First-principles data

CsIn2ClBr2 (I4/mmm, tetragonal); HSE06 hybrid DFT; V/N: 39.9 Å^3/atom
Sr5O4(O2) (C2/m, monoclinic); HSE06 hybrid DFT; V/N: 16.4 Å^3/atom
K2Te3 (Pnma, orthorhombic); r²SCAN+rVV10; electron effective mass along the a axis: 0.13 m0; electron mass parallel to the c-axis: 0.33 m0; electron effective mass along the b axis: 13 m0
Y3Ni3Ge (C2/m, monoclinic); r2SCAN meta-GGA; orbital-resolved DOS at EF for Y 4d (eV⁻¹ per Y atom): 0.72; orbital-resolved DOS at EF for Ni 3d (eV⁻¹ per Ni atom): 0.43; orbital-resolved DOS at EF for Ge 4s (eV⁻¹ per Ge atom): 0.026; orbital-resolved DOS at EF for Ge 4p (eV⁻¹ per Ge atom): 0.51
Ni3Si (P63/mmc); r2SCAN meta-GGA; V/N: 10.4 Å^3/atom
NbPt2Cu (I4/mmm); r2SCAN meta-GGA; reflectance dip wavelength: 670 nm; reflectivity at the dip wavelength: 49 %
Li2BeI4(116) surface (I-4, tetragonal); r²SCAN+rVV10; surface formation energy: 0.31 J/m^2
Sr3AlSn2 (Pnma, orthorhombic); r2SCAN meta-GGA; shortest Al–Sn distance: 2.76 Å; shortest Sr–Al distance: 3.27 Å; shortest Sr–Sn distance: 3.39 Å
LaAuO3 (P21/m), at 600 K; r2SCAN meta-GGA; frequency below which phonons contribute 50% of κL: 50 cm⁻¹; frequency below which phonons contribute 90% of κL: 158 cm⁻¹
RbKBi2S4 (C2, monoclinic); HSE06 hybrid DFT; calculated Eg: 2.25 eV
Pd6Ag5Sb (Immm, orthorhombic); r2SCAN meta-GGA; imaginary part of the interband dielectric function at 3 eV: 8.5; imaginary part of the interband dielectric function at 5 eV: 5.0
La (001) on a ZrO2 (001) (tetragonal zirconia type) substrate; r²SCAN+rVV10; equilibrium interface separation deq: 1.80 Å
diamond (C), S(C)–S(C) complex; HSE06 hybrid DFT; E_bind for (S(C)-S(C))²⁺ from S(C)¹⁺ + S(C)¹⁺ (positive means attraction): 0.21 eV; E_bind for (S(C)-S(C))¹⁺ from S(C)⁰ + S(C)¹⁺ (positive means attraction): 1.09 eV; E_bind for (S(C)-S(C))⁰ from S(C)⁰ + S(C)⁰ (positive means attraction): 1.64 eV; E_bind for (S(C)-S(C))¹⁻ from S(C)¹⁻ + S(C)⁰ (positive means attraction): 2.88 eV; E_bind for (S(C)-S(C))²⁻ from S(C)¹⁻ + S(C)¹⁻ (positive means attraction): 3.12 eV
RbSnSe2S (P-1, triclinic); r²SCAN+rVV10; root-mean-square displacement of rubidium atoms along a at 298 K: 0.170 Å; rms displacement u_rms of Rb along [010] at T = 298 K: 0.193 Å; rms vibrational amplitude of rubidium in the c direction at 298 K: 0.232 Å; root-mean-square displacement of tin atoms along a at 298 K: 0.109 Å; rms displacement u_rms of Sn along [010] at T = 298 K: 0.170 Å; rms vibrational amplitude of tin in the c direction at 298 K: 0.119 Å
Ag2CdGeS4 (Pna21, orthorhombic); r2SCAN meta-GGA; incompressibility: 59 GPa
RuSbS (P21/c, monoclinic), H(i); r²SCAN with HSE06 band edges; PL band width W(300 K) for hole capture by the 0 state: 0.29 eV
VPd7 (I4/mmm, tetragonal); r²SCAN + spin-orbit coupling; V orbital moment for magnetization along the c axis: 0.000 μB
Cu6MnTaS8 (P-4m2, tetragonal); r2SCAN meta-GGA; mean net atomic charge of Cu from Bader analysis: 0.53 e; mean net atomic charge of Mn from Bader analysis: 1.09 e; mean net atomic charge of Ta from Bader analysis: 1.86 e; mean net atomic charge of S from Bader analysis: -0.77 e
CuCoGaO4 (Imma, orthorhombic); r2SCAN meta-GGA (remark: not the ground state); lattice parameter a: 5.824 Å; b-axis length: 5.850 Å; lattice parameter c: 8.352 Å
LiAlSe2 (I4/mcm, tetragonal); DFT-LDA; directionally averaged hole effective mass (harmonic mean): 0.614 m0
RbY(SeO3)Cl2 (P-1, triclinic), valence-band holes; r²SCAN + spin-orbit coupling (remark: The holes are so heavy that they may hop rather than move in bands, which the calculation assumes); largest ratio of power factor to scattering time at 300 K: 5.5 ×10¹⁰ W/(m K² s); largest ratio of power factor to scattering time at 600 K: 7.2 ×10¹⁰ W/(m K² s); largest ratio of power factor to scattering time at 900 K: 7.8 ×10¹⁰ W/(m K² s)
SrAl2Si2O8 (P-3c1, trigonal), n-type conduction; r²SCAN + spin-orbit coupling; S (600 K, doping 1e+18 cm⁻³): -491 μV K⁻¹; S (600 K, doping 1e+19 cm⁻³): -296 μV K⁻¹
BaPtCd2 (Cmcm); r2SCAN meta-GGA; R at λ = 450 nm: 50 %; R at λ = 550 nm: 53 %; R at λ = 633 nm: 56 %; R at λ = 650 nm: 55 %
EuAg4In8 (I4/mmm, tetragonal); DFT (PBEsol); plasma energy ħω_p per spin: 3.1 eV; single-spin density of states at the Fermi energy: 0.18 per eV per atom; λep in each spin channel: 0.40; transport electron-phonon coupling constant for each spin channel: 0.41